Computed values

Ni2RhAl in P4/mmm / PBEsol (remark: without LO-TO splitting) / ω_max(Γ): 338 cm^-1
ordered CdSe0.5Te0.5 in P3m1 / r2SCAN (remark: without LO-TO splitting) / ω_max(Γ): 187 cm^-1
InAl2N3 in P-3m1, +3% uniaxial strain along [1-100] / PBEsol (remark: without LO-TO splitting) / ω_max(Γ): 690 cm^-1
TiRh2Al5 in P2/m / MACE-MPA-0 (machine-learned potential) (remark: without LO-TO splitting) / ω_max(Γ): 314 cm^-1
Ba2Au3Si in Pmm2 / r2SCAN (remark: without LO-TO splitting) / ω_max(Γ): 313 cm^-1
ordered Cd0.25Zn0.75S0.25Se0.75 in Cm / Stillinger-Weber (force field) (remark: without LO-TO splitting) / ω_max(Γ): 431 cm^-1
CdZn2STe2 in I-4m2, +1.5% uniaxial strain along [001] / MACE-MPA-0 (machine-learned potential) (remark: without LO-TO splitting) / ω_max(Γ): 236 cm^-1
TaMoIr2 in Cmmm / PET-OMAD-S (machine-learned potential) (remark: without LO-TO splitting) / ω_max(Γ): 214 cm^-1
CdNbPt2 in P4/mmm / optB86b-vdW (remark: without LO-TO splitting) / ω_max(Γ): 227 cm^-1
Sr4F9 in I4/mmm / r2SCAN (remark: has imaginary modes; without LO-TO splitting) / ω_max(Γ): 349 cm^-1
BaZnInGa2 in Imm2 / MACE-MPA-0 (machine-learned potential) (remark: without LO-TO splitting) / ω_max(Γ): 174 cm^-1
Ir2AgZn3 in Cmmm / HSE06 (remark: without LO-TO splitting) / ω_max(Γ): 227 cm^-1
MgZrPd2Sb2 in I-42d / r2SCAN (remark: without LO-TO splitting) / ω_max(Γ): 222 cm^-1
LiCd2AlSe4 in I-4, at 8 GPa / PBEsol (remark: without LO-TO splitting) / ω_max(Γ): 495 cm^-1
La3NiN3 in P4/mmm / MACE-MPA-0 (machine-learned potential) (remark: without LO-TO splitting) / ω_max(Γ): 495 cm^-1
SrRhO6I in P312 / PBEsol (remark: without LO-TO splitting) / ω_max(Γ): 654 cm^-1